Ca$_2$CuF$_6$ (Cmce) by r2SCAN → molar heat capacity at constant volume at 50 K 29.7 J/(mol K), molar heat capacity at constant volume at 100 K 90.9 J/(mol K), molar heat capacity at constant volume at 200 K 164.7 J/(mol K), molar heat capacity at constant volume at 298 K 193.5 J/(mol K), molar heat capacity at constant volume at 600 K 216.0 J/(mol K), molar heat capacity at constant volume at 1000 K 221.4 J/(mol K)